First-principles data

r2SCAN predicts that monoclinic Ca-Pd-Sn compound Ca3Pd2Sn4 (C2/m, No. 12) has a reflectance at a wavelength of 450 nm of 50 %, a reflectance at a wavelength of 550 nm of 46 %, a reflectance at a wavelength of 633 nm of 47 % and a reflectance at a wavelength of 650 nm of 48 %. r2SCAN gives orthorhombic Ni-Zn compound NiZn2 (Pnma, No. 62) a wavelength at the reflectance minimum of 450 nm and a dip reflectance of 44 %. r2SCAN and r2SCAN+rVV10 gives orthorhombic C8H20BNaO4 (P21212, No. 18) a high-frequency dielectric constant of 2.12, a refractive index of 1.46, a birefringence Δn of 0.037, an optical reflectivity at photon energies below Eg of 0.034, a high-frequency polarizability α∞ of 20.3 Å³ per formula unit and a max. polar LO freq. of 3105 cm^-1. r2SCAN+rVV10 with HSE06 band edges gives RbN3(001) (I4/mcm) deposited on InAs(100) (F-43m) a valence band lineup (film measured from the substrate) of -1.76 eV and a conduction band lineup (film measured from the substrate) of 3.51 eV. r2SCAN predicts that rhombohedral CaAl2As2 (calcium aluminum arsenide) (R-3m, No. 166) has a frequency of the strongest IR mode of 285 cm^-1, an intensity of the strongest IR band of 1137 km/mol, a summed IR intensity ΣI_IR of 1844 km/mol and a max. polar LO freq. of 329 cm^-1. r2SCAN+U gives monoclinic MnPdAsO6 (C2/c, No. 15) a mean Bader basin volume V_Bader of Mn of 8.3 Å3, a mean Bader basin volume V_Bader of Pd of 10.5 Å3, a mean Bader basin volume V_Bader of As of 5.8 Å3 and a mean Bader basin volume V_Bader of O of 11.1 Å3. PBEsol predicts that NiPb2 (P42/mnm) has a V/N of 23.8 Å³ per atom. r2SCAN gives the Heusler TiMnCo2(110) surface a surface energy σ of 2.55 J/m^2.